DFT results

According to DFT-r2SCAN, hexagonal EuCoOS (P63mc, hexagonal) has an E_hull of 0.0 meV per atom, a cohesive energy of 5.10 eV/atom, a Fermi-level density of states of 0.37 per eV per atom, an unrenormalised electronic heat capacity coefficient of 3.48 mJ/(mol K²) and a ρ of 6.24 g cm⁻³.
According to DFT-r2SCAN, antiperovskite Ce3AlC has a vibrational entropy at 50 K of 30.0 J/(mol K), a vibrational entropy at 100 K of 78.0 J/(mol K), a vibrational entropy at 200 K of 147.0 J/(mol K), a vibrational entropy at 298 K of 193.0 J/(mol K), a vibrational entropy at 600 K of 277.5 J/(mol K) and a vibrational entropy at 1000 K of 340.5 J/(mol K).
According to r²SCAN+rVV10, monoclinic AgMgGaTe3 (Cm, monoclinic) has a vibrational entropy at 50 K of 52.2 J/(mol K), a vibrational entropy at 100 K of 113.4 J/(mol K), a vibrational entropy at 200 K of 199.8 J/(mol K), a vibrational entropy at 298 K of 256.2 J/(mol K), a vibrational entropy at 600 K of 358.2 J/(mol K) and a vibrational entropy at 1000 K of 434.4 J/(mol K).
At the DFT-r2SCAN level, tetragonal Fe3Au4 (I4/mmm, tetragonal) shows an E_hull of 59 meV per atom, a cohesive energy of 3.90 eV/atom, a Fermi-level density of states of 0.62 per eV per atom, an unrenormalised electronic heat capacity coefficient of 10.29 mJ/(mol K²), a ρ of 14.73 g cm⁻³ and a ΔHf (incl. SOC) of 0.047 eV/atom.
At the DFT-r2SCAN level, orthorhombic Ca3La3Sn4 (Amm2, orthorhombic) shows an E_hull of 32 meV per atom, a cohesive energy of 3.94 eV/atom, a Fermi-level density of states of 0.38 per eV per atom, an unrenormalised electronic heat capacity coefficient of 9.0 mJ/(mol K²), a ρ of 5.17 g cm⁻³ and a ΔHf (incl. SOC) of -0.838 eV/atom.
At the r²SCAN+rVV10 level, Li3(TeO3)(OH) (P21/m) shows a vibrational entropy at 50 K of 11.7 J/(mol K), a vibrational entropy at 100 K of 37.8 J/(mol K), a vibrational entropy at 200 K of 97.2 J/(mol K), a vibrational entropy at 298 K of 153.0 J/(mol K), a vibrational entropy at 600 K of 279.0 J/(mol K) and a vibrational entropy at 1000 K of 383.4 J/(mol K).
At the PBEsol+DMFT level, a (0001) slab of CoNi2 (thickness ≈ 12 Å, indexed as {111} in the underlying cubic cell, Fe substituted for the outermost Ni) shows a γel of 45.18 mJ/(mol K²).
At the r²SCAN, harmonic, at constant volume level, hexagonal CaNi5 (P6/mmm, hexagonal) shows an isochoric heat capacity at 298 K from r2SCAN harmonic lattice dynamics of 139.2 J/(mol K).
According to PET-OMAD-S (machine-learned potential), Ag3Ga (Pm-3m) has a lowest zone-center optical phonon frequency (negative if imaginary) of 90.28 1/cm, a mean linear thermal expansivity at 300 K of 24.04 10⁻⁶/K, a Grüneisen constant γ at 300 K of 2.900, a heat capacity at constant pressure (300 K) of 103.44 J/(mol K) and a S at 298.15 K of 174.96 J/(mol K).
At the DFT-r2SCAN level, stannite Cu2MnSnS4 shows a vibrational entropy at 50 K of 32.8 J/(mol K), a vibrational entropy at 100 K of 91.2 J/(mol K), a vibrational entropy at 200 K of 188.8 J/(mol K), a vibrational entropy at 298 K of 258.4 J/(mol K), a vibrational entropy at 600 K of 391.2 J/(mol K) and a vibrational entropy at 1000 K of 492.0 J/(mol K).
At the DFT-PBEsol level, tetragonal ordered Ba0.5Sr0.5WO4 (I-4, tetragonal) shows an ε∞ (isotropic average) of 3.610, a mean linear thermal expansivity at 300 K of 12.37 10⁻⁶/K, a Grüneisen constant γ at 300 K of 1.178, a heat capacity at constant pressure (300 K) of 117.66 J/(mol K), a S at 298.15 K of 149.88 J/(mol K) and a long-wavelength index of refraction (isotropic average) of 1.900.
According to DFT-r2SCAN, orthorhombic Ba2ZnSn3 (Fmmm, orthorhombic) has an E_hull of 27 meV per atom, a cohesive energy of 3.20 eV/atom, a Fermi-level density of states of 0.45 per eV per atom, an unrenormalised electronic heat capacity coefficient of 6.30 mJ/(mol K²), a ρ of 5.74 g cm⁻³ and a ΔHf (incl. SOC) of -0.646 eV/atom.